Calculated properties

With DFT-r2SCAN, we obtain for EuGeLi<sub>2</sub>SSe<sub>3</sub> (Cm, No. 8) an energy of formation of -1.31 eV per atom. Calculations on zinc-blende ZnSe (F-43m) (started as zinc blende) with DFT-HSE06 (remark: doubtful: it includes the strain energy of another functional's geometry) yield an energy of formation of -0.87 eV per atom. Experimentally, ZnSe (F-43m) has a formation enthalpy of -163 kJ/mol (298 K).